DFT results

CaMgMn4O10 (Amm2) by r²SCAN (remark: not the ground state) => unit cell volume (Z = 2) 413.5 Å³
Cs6Se5Te (P31m, no. 157) by r²SCAN => cell volume (Z = 1) 560.8 Å³
KICl2 (R-3m) by PET-OMat-S (machine-learned potential) => unit cell volume (hexagonal axes) 418.6 Å³, number of atoms in the cell 12, volume per atom 34.88 Å³
O6Si2Ti (C222, no. 21) by rigid-ion Morse (force field) => conventional cell volume 279.3 Å³, number of atoms in the cell 18
Hg3MgS4 (R3m, no. 160) by GGA-PBEsol => cell volume V (hexagonal axes) 593.8 Å³, number of formula units Z 3
Al3InN4 (Pm-3m, no. 221) by SCAN => unit cell volume 76.52 Å³, number of formula units Z 1
RuSeTeTi6 (P-6, no. 174) by r²SCAN => cell volume V (9 atoms) 152.3 Å³, volume per atom 16.93 Å³
CaCr4O12Sr3 (Pm, no. 6) by PBE+U => unit cell volume (20 atoms) 230.0 Å³
C (Fd-3m) by optB88-vdW => unit cell volume (8 atoms) 45.90 Å³
2H-GeSi by AM05 => unit cell volume (4 atoms) 85.92 Å³, volume per atom 21.48 Å³
Ba2BiMnTe5 (Cmc2_1, no. 36) by r2SCAN+rVV10 => unit cell volume (Z = 4) 1281 Å³
Cs2PtGe2 (P-3m1) by GGA-PBEsol => unit cell volume 221.9 Å³, number of atoms in the cell 5
Dy3Sc2S6 (C2/m) by GGA-PBEsol => volume of the conventional unit cell (22 atoms) 451.7 Å³
Ba3GaO9Pu2 (P3, no. 143) by r2SCAN+U => unit-cell volume (Z = 1) 228.3 Å³
H3I3P2 (Cm, no. 8) by rev-vdW-DF2 => unit-cell volume (16 atoms) 395.0 Å³
GeMg3O5 (Pmma, no. 51) by r²SCAN => cell volume (36 atoms) 366.8 Å³, volume per atom 10.19 Å³